## Ga2AlBAs4 (Pm)
GFN1-xTB (tight binding) results
volume of the conventional unit cell: 162.6 Å³
number of formula units Z: 1

## Ta2Nb4CN2 (C2, #5)
DFT (r2SCAN) results
conventional cell volume (Z = 2): 244.6 Å³

## Ni3Sn2Bi2 (Cm, #8)
DFT-LDA results
volume of the conventional unit cell: 257.9 Å³
number of atoms in the cell: 14

## LiCu2TaSe4 (I-42m, #121)
r2SCAN+rVV10 results
unit cell volume: 355.0 Å³
number of atoms in the cell: 16

## TlFe3TiO7 (P312, #149)
r2SCAN+U results
unit-cell volume (12 atoms): 162.0 Å³

## Sn2Si2CGe3 (Pm, #6)
PBE+D3 results
unit cell volume: 176.0 Å³
number of formula units Z: 1
volume per atom: 22.00 Å³

## HfTaC2 (P4/mmm, #123)
PET-MAD-S 1.6 (machine-learned potential) results
conventional cell volume: 46.79 Å³
number of formula units Z: 1

## NbTi3O8 (C222, #21)
DFT (PBEsol) results
conventional cell volume: 281.5 Å³
number of atoms in the cell: 24

## Na3WO3F3 (R3, #146)
DFT (r2SCAN) results
unit cell volume (hexagonal axes, Z = 3): 393.7 Å³

## RhPt2Ge2 (P-3m1, #164)
hybrid DFT (HSE06) results
unit cell volume: 81.98 Å³
number of atoms in the cell: 5

## Cd5SSe2Te2 (R3m, #160)
DFT-LDA results
unit cell volume (hexagonal axes): 680.1 Å³
number of atoms in the cell: 30

## galena (PbS) (Fm-3m)
DFT (r2SCAN) results
volume of the unit cell: 211.4 Å³
number of formula units Z: 4
volume per atom: 26.42 Å³

## KLiSi2 (C2/c, #15)
DFT (r2SCAN) results
cell volume: 832.6 Å³
number of formula units Z: 8

## La2Al2S (C2/m, #12)
PET-MAD-S 1.6 (machine-learned potential) results
conventional cell volume (10 atoms): 259.2 Å³

## LaPtSb (P63mc)
r2SCAN+rVV10 results
unit-cell volume: 150.5 Å³
number of formula units Z: 2

## RbGaCl3 (C2/m)
DFT (r2SCAN) results
cell volume: 647.3 Å³
number of atoms in the cell: 20

## CsLu5Se8 (C2/m, #12)
r2SCAN+rVV10 results
unit-cell volume: 796.3 Å³
number of formula units Z: 2
volume per atom: 28.44 Å³

## LiAgSe (Pmn2_1, #31)
DFT (r2SCAN) results
conventional cell volume (Z = 2): 120.6 Å³

## Ag2AmBr8 (C2/m, #12)
r2SCAN+rVV10 results
cell volume V (Z = 2): 726.0 Å³

## K2CoMnS4 (I-4, #82)
DFT (r2SCAN) results
unit cell volume: 386.4 Å³
number of atoms in the cell: 16

## MoTaNbC3 (P3m1, #156)
MACE-MPA-0 (machine-learned potential) results
volume of the unit cell (Z = 1): 66.41 Å³

## Ir3Ge (I4/mcm, #140)
DFT (PBEsol) results
conventional cell volume (Z = 4): 226.0 Å³

## Sr2CoTaO6 (Fm-3m, #225)
DFT (r2SCAN) results
unit cell volume: 470.7 Å³
number of atoms in the cell: 40
volume per atom: 11.77 Å³

## ordered MoSe1.5S0.5 (P3m1, #156)
r2SCAN+D4 results
volume of the conventional unit cell: 120.5 Å³
number of atoms in the cell: 6

## VWO4 (Pnc2, #30)
r2SCAN+U results
cell volume (12 atoms): 129.8 Å³

## V2NbCu3 (P4/mmm, #123)
DFT (PBEsol) results
unit cell volume (6 atoms): 77.63 Å³

## RbNaSeO3 (P-3m1)
DFT (r2SCAN) results
volume of the unit cell: 200.5 Å³
number of atoms in the cell: 12

## LaScAu2Ga2 (C2/m, #12)
PET-MAD-S 1.6 (machine-learned potential) results
unit cell volume: 253.5 Å³
number of formula units Z: 2

## ordered TaAs0.5P0.5 (Cm, #8)
DFT (r2SCAN) results
unit cell volume: 264.6 Å³
number of atoms in the cell: 16

## Ga2SnTe (I-42d, #122)
HSEsol+SOC results
unit-cell volume: 465.6 Å³
number of formula units Z: 4

## InGa5AlAs7 (R3m, #160)
PET-MAD-S 1.6 (machine-learned potential) results
unit cell volume (hexagonal axes, 42 atoms): 992.1 Å³

## La6RhZn2 (P-62m, #189)
DFT (r2SCAN) results
volume of the unit cell: 262.2 Å³
number of atoms in the cell: 9